compound, space group, method, result
MgCoIr₃O₈, P6₃mc, PBE+U, volume of the conventional unit cell 305.5 Å³; number of formula units Z 2
EuBi₂O₄Cl, P4/mmm, DFT (r2SCAN), unit cell volume (8 atoms) 136.7 Å³
HP3-SiS₂, -, DFT-PBE, volume of the unit cell 279.7 Å³; number of formula units Z 4; volume per atom 23.31 Å³
Rb₂AuBr, R3m, PET-OMat-S (machine-learned potential), unit-cell volume (hexagonal axes) 530.3 Å³; number of formula units Z 3; volume per atom 44.19 Å³